Calculated properties

bilayer of MnSe₂ | r2SCAN+rVV10 | normal stiffness: 49.1 GPa/nm | in-plane interlayer spring constant per unit area (k∥): 15.0 GPa/nm | vdW gap between facing atomic planes: 3.11 Å
YAlTeO6 [P-31c], Mg on Al's site, in the growth that favours it most | r2SCAN with HSE06 band edges (remark: further charges may be stable) | formation energy for EF in the middle of the band gap: 0.51 eV
Fe₂₁Al₂B₆ [Fm3̄m] | r2SCAN meta-GGA | Js: 1.91 T | degree of spin polarisation at the Fermi energy: -28 %
InZrTe [I4/mmm] | r2SCAN meta-GGA | DOS at the Fermi level (SOC included): 0.43 per eV per atom
Na₂Mg(SO₃)₂·2H₂O [P1̄] | HSE06 hybrid DFT | calculated band gap Eg: 6.6 eV
RuIr₂Ga₃ [Cmmm] | r2SCAN meta-GGA | volume: 14 Å^3/atom
Ba₃P₄ [Fdd2] | BSE on r2SCAN | P K-edge XLD: 0.23 Mb | E_CBM − E_peak for the first P K-edge XANES peak (BSE): -0.3 eV
CuFeSb, slab cut parallel to the (100) plane, thickness ≈ 8 Å, Au substituted for the outermost Cu | DFT (PBEsol) | DOS within ~0.2 eV of EF: 0.622 states/eV per atom | spin polarization near the Fermi level: -33.30 % | maximum site-projected spin moment: 2.498 Bohr magnetons